* CdGeO3 (C2/c): r²SCAN+rVV10 mass density 6.03 g/cc, formation energy with respect to competing phases 14 meV/atom, cohesive energy 4.47 eV atom⁻¹; vs measured: density 5.7 g/cm³ (diopside type, direct density measurement)
* AlB2-type B<sub>2</sub>Cr, -1.5% isotropic strain within the (0001) plane: BEEF-vdW magnetization M 0.37 μB/atom
* La6Pd5Pt (Immm): r2SCAN density of states at the Fermi level with spin-orbit coupling 0.77 per eV per atom
* wurtz-kesterite Ag<sub>2</sub>CdS<sub>4</sub>Sn, conduction electrons: r²SCAN+SOC (PF/τ)_max (300 K) 1.5 ×10¹⁰ W/(m K² s), (PF/τ)_max (600 K) 4.0 ×10¹⁰ W/(m K² s), (PF/τ)_max (900 K) 7.2 ×10¹⁰ W/(m K² s)